Calculated properties

Task: estimate the r2SCAN+rVV10 result for La4SbAs2Se (P2/m, monoclinic).
Answer: 5d-projected local density of states at the Fermi level per eV per lanthanum atom 0.42, 4f-projected local density of states at the Fermi level per eV per lanthanum atom 0.062, 5s-projected local density of states at the Fermi level per eV per antimony atom 0.001, 5p-projected local density of states at the Fermi level per eV per antimony atom 0.088, 4s-projected local density of states at the Fermi level per eV per arsenic atom 0.001 and 4p-projected local density of states at the Fermi level per eV per arsenic atom 0.058

Task: estimate the r²SCAN result for the Nb-Ga compound NbGa (Cmcm, orthorhombic).
Answer: 4d-projected local density of states at the Fermi level per eV per niobium atom 0.43, 4s-projected local density of states at the Fermi level per eV per gallium atom 0.003 and 4p-projected local density of states at the Fermi level per eV per gallium atom 0.034

Q: What does r²SCAN give for copper antimonide (Cu11Sb3) (Amm2, orthorhombic)?
A: The 3d-projected local density of states at the Fermi level per eV per copper atom is 0.071, the 5s-projected local density of states at the Fermi level per eV per antimony atom is 0.033 and the 5p-projected local density of states at the Fermi level per eV per antimony atom is 0.35.

Task: estimate the r²SCAN result for thorium zinc germanide (ThZnGe2) (I4/mmm, tetragonal).
Answer: 6d-projected local density of states at the Fermi level per eV per thorium atom 0.12, 5f-projected local density of states at the Fermi level per eV per thorium atom 0.10, 3d-projected local density of states at the Fermi level per eV per zinc atom 0.005, 4s-projected local density of states at the Fermi level per eV per germanium atom 0.011 and 4p-projected local density of states at the Fermi level per eV per germanium atom 0.11

Task: estimate the r²SCAN result for the Zr-Fe-Ga compound Zr4FeGa (P4/mcc, tetragonal).
Answer: 4d-projected local density of states at the Fermi level per eV per zirconium atom 0.84, 3d-projected local density of states at the Fermi level per eV per iron atom 0.58, 4s-projected local density of states at the Fermi level per eV per gallium atom 0.028 and 4p-projected local density of states at the Fermi level per eV per gallium atom 0.30

Q: What does r²SCAN give for the V-Mo-Rh compound VMo3Rh6 (P2_1/m, monoclinic)?
A: The 3d-projected local density of states at the Fermi level per eV per vanadium atom is 0.87, the 4d-projected local density of states at the Fermi level per eV per molybdenum atom is 0.69 and the 4d-projected local density of states at the Fermi level per eV per rhodium atom is 0.53.

Task: estimate the r²SCAN result for Ca2ZnAl (Fm-3m).
Answer: 3d-projected local density of states at the Fermi level per eV per calcium atom 0.42, 3d-projected local density of states at the Fermi level per eV per zinc atom 0.008 and 3p-projected local density of states at the Fermi level per eV per aluminum atom 0.89

Task: estimate the r²SCAN result for the La-Ga-Al compound La2Ga2Al (C2/m, monoclinic).
Answer: 5d-projected local density of states at the Fermi level per eV per lanthanum atom 0.66, 4f-projected local density of states at the Fermi level per eV per lanthanum atom 0.066, 4s-projected local density of states at the Fermi level per eV per gallium atom 0.026, 4p-projected local density of states at the Fermi level per eV per gallium atom 0.28 and 3p-projected local density of states at the Fermi level per eV per aluminum atom 0.13

Q: What does r²SCAN give for the Zr-Pd-Zn compound Zr3Pd2Zn (P4/mmm, tetragonal)?
A: The 4d-projected local density of states at the Fermi level per eV per zirconium atom is 1.30, the 4d-projected local density of states at the Fermi level per eV per palladium atom is 0.37 and the 3d-projected local density of states at the Fermi level per eV per zinc atom is 0.013.

Q: What does r²SCAN give for palladium indium bismuth arsenide (Pd7InBi2As2) (C2/m, monoclinic)?
A: The 4p-projected local density of states at the Fermi level per eV per arsenic atom is 0.53.

Q: What does r2SCAN+rVV10 give for lanthanum yttrium indium nitride (La2YInN) (P4/mmm, tetragonal)?
A: The 5d-projected local density of states at the Fermi level per eV per lanthanum atom is 0.60, the 4f-projected local density of states at the Fermi level per eV per lanthanum atom is 0.054, the 4d-projected local density of states at the Fermi level per eV per yttrium atom is 0.64, the 5s-projected local density of states at the Fermi level per eV per indium atom is 0.003, the 5p-projected local density of states at the Fermi level per eV per indium atom is 0.058 and the 2p-projected local density of states at the Fermi level per eV per nitrogen atom is 0.036.

Task: estimate the r2SCAN+rVV10 result for Y8SeS3 (R-3m, rhombohedral).
Answer: 4d-projected local density of states at the Fermi level per eV per yttrium atom 0.72, 4p-projected local density of states at the Fermi level per eV per selenium atom 0.061 and 3p-projected local density of states at the Fermi level per eV per sulfur atom 0.056

Task: estimate the r²SCAN result for calcium nickel copper phosphide (Ca3Ni2Cu2P4) (P-3m1, trigonal).
Answer: 3d-projected local density of states at the Fermi level per eV per calcium atom 0.18, 3d-projected local density of states at the Fermi level per eV per nickel atom 0.60, 3d-projected local density of states at the Fermi level per eV per copper atom 0.11 and 3p-projected local density of states at the Fermi level per eV per phosphorus atom 0.32

Task: estimate the r2SCAN+rVV10 result for K6NbP4 (P63mc).
Answer: 4d-projected local density of states at the Fermi level per eV per niobium atom 0.028 and 3p-projected local density of states at the Fermi level per eV per phosphorus atom 2.31

Q: What does r²SCAN give for Hf2NbAg (P4/mmm)?
A: The 5d-projected local density of states at the Fermi level per eV per hafnium atom is 0.90, the 4d-projected local density of states at the Fermi level per eV per niobium atom is 1.11 and the 4d-projected local density of states at the Fermi level per eV per silver atom is 0.090.

Task: estimate the r²SCAN result for lanthanum nickel rhodium arsenide (La2NiRh3As4) (P-4m2, tetragonal).
Answer: 5d-projected local density of states at the Fermi level per eV per lanthanum atom 0.52, 4f-projected local density of states at the Fermi level per eV per lanthanum atom 0.10, 3d-projected local density of states at the Fermi level per eV per nickel atom 1.09, 4d-projected local density of states at the Fermi level per eV per rhodium atom 0.64, 4s-projected local density of states at the Fermi level per eV per arsenic atom 0.044 and 4p-projected local density of states at the Fermi level per eV per arsenic atom 0.33

Q: What does r²SCAN give for the W-Ru compound WRu3 (Imm2, orthorhombic)?
A: The 5d-projected local density of states at the Fermi level per eV per tungsten atom is 0.77 and the 4d-projected local density of states at the Fermi level per eV per ruthenium atom is 0.69.

Q: What does r²SCAN give for the Y-Al compound Y4Al3 (P6/mmm, hexagonal)?
A: The 4d-projected local density of states at the Fermi level per eV per yttrium atom is 0.84 and the 3p-projected local density of states at the Fermi level per eV per aluminum atom is 0.35.

Q: What does r²SCAN give for Ni7Pd2As2 (P-1)?
A: The 3d-projected local density of states at the Fermi level per eV per nickel atom is 0.80, the 4d-projected local density of states at the Fermi level per eV per palladium atom is 0.41, the 4s-projected local density of states at the Fermi level per eV per arsenic atom is 0.061 and the 4p-projected local density of states at the Fermi level per eV per arsenic atom is 0.26.

Q: What does r²SCAN give for the Sr-Ru-Ga compound Sr2Ru2Ga3 (C2/m, monoclinic)?
A: The 4d-projected local density of states at the Fermi level per eV per strontium atom is 0.28, the 4d-projected local density of states at the Fermi level per eV per ruthenium atom is 1.01, the 4s-projected local density of states at the Fermi level per eV per gallium atom is 0.032 and the 4p-projected local density of states at the Fermi level per eV per gallium atom is 0.33.

Task: estimate the r²SCAN result for barium magnesium germanide (BaMg4Ge3) (P4/mmm, tetragonal).
Answer: 5d-projected local density of states at the Fermi level per eV per barium atom 0.077, 4s-projected local density of states at the Fermi level per eV per germanium atom 0.005 and 4p-projected local density of states at the Fermi level per eV per germanium atom 0.13

Q: What does r2SCAN+rVV10 give for Na2Ag2PuTe4 (C2/m)?
A: The 4d-projected local density of states at the Fermi level per eV per silver atom is 0.095, the 6d-projected local density of states at the Fermi level per eV per plutonium atom is 0.10, the 5f-projected local density of states at the Fermi level per eV per plutonium atom is 1.09, the 5s-projected local density of states at the Fermi level per eV per tellurium atom is 0.003 and the 5p-projected local density of states at the Fermi level per eV per tellurium atom is 0.32.

Q: What does r²SCAN give for hafnium cobalt germanide (Hf4Co4Ge7) (I4/mmm, tetragonal)?
A: The 5d-projected local density of states at the Fermi level per eV per hafnium atom is 0.56, the 3d-projected local density of states at the Fermi level per eV per cobalt atom is 0.83, the 4s-projected local density of states at the Fermi level per eV per germanium atom is 0.018 and the 4p-projected local density of states at the Fermi level per eV per germanium atom is 0.14.

Q: What does r²SCAN give for the Mg-Pd-Au compound MgPd5Au2 (Pbam, orthorhombic)?
A: The 4d-projected local density of states at the Fermi level per eV per palladium atom is 0.79 and the 5d-projected local density of states at the Fermi level per eV per gold atom is 0.13.